DFT results

MoGe3S4Se4 [No. 156]
functional: PBEsol+DMFT
γ: 8.64 mJ/(mol K²)

NbPtS2Se2 [No. 8]
functional: PBEsol+DMFT
γ: 9.144 mJ/(mol K²)

Pt3Ni2Cu [No. 123]
functional: PBEsol+DMFT
γ: 41.382 mJ/(mol K²)

TiNi3Al5 [Imm2]
functional: PBEsol+DMFT
γ: 12.555 mJ/(mol K²)